With r2SCAN, we obtain for Ni5Pd3 [R-3m] a unit-cell volume (hexagonal axes, 48 atoms) of 596.6 Å³. With r2SCAN, we obtain for TiV2C2 [Fddd] a unit-cell volume of 870.4 Å³, a number of atoms in the cell of 80 and a volume per atom of 10.88 Å³. Calculations on Ti2CoZn [P4/mmm] with PBEsol yield a unit-cell volume (Z = 1) of 55.06 Å³ and a volume per atom of 13.77 Å³. With r2SCAN, we obtain for Fe9ZnGe2 [P4/mmm] a unit-cell volume of 144.7 Å³ and a number of formula units Z of 1.